Calculated properties

MgTiRuIr [F-43m]; r²SCAN; density of states at the Fermi level: 0.66 per eV per atom
Au₄InSc [C2/m]; r²SCAN; density of states at the Fermi level: 0.32 per eV per atom
Ir3Si [I4/mcm]; r²SCAN; density of states at the Fermi level: 0.58 per eV per atom
Co₃Rh₂Se₈ [C2/m]; r²SCAN; density of states at the Fermi level: 0.32 per eV per atom
Nb5Al3B [P63/mcm]; r²SCAN; density of states at the Fermi level: 0.40 per eV per atom
AlPd₅Zn₂ [I4/mmm]; r²SCAN; density of states at the Fermi level: 0.30 per eV per atom
VNi5Pt6 [Cmmm]; r²SCAN; density of states at the Fermi level: 0.84 per eV per atom
Y4Ni4In [C2/m]; r²SCAN; density of states at the Fermi level: 0.74 per eV per atom
Au₄Ga₂Sn₅ [C2/m]; r²SCAN; density of states at the Fermi level: 0.40 per eV per atom
Ge₂Mo₃V₃ [R32]; r²SCAN; density of states at the Fermi level: 0.39 per eV per atom
BaMg6In6 [Immm]; r²SCAN; density of states at the Fermi level: 0.31 per eV per atom
AlAu₄CaZn₂ [R3̄m]; r²SCAN; density of states at the Fermi level: 0.32 per eV per atom
Sr2PtP [P21/m]; r2SCAN+rVV10; density of states at the Fermi level: 0.50 per eV per atom
Al₄FeNi₃ [P4/mmm]; r²SCAN; density of states at the Fermi level: 0.41 per eV per atom
Gd₃Os [Pnma]; r²SCAN; density of states at the Fermi level: 0.68 per eV per atom
FeNi₂Pd₅ [Pbam]; r²SCAN; density of states at the Fermi level: 0.62 per eV per atom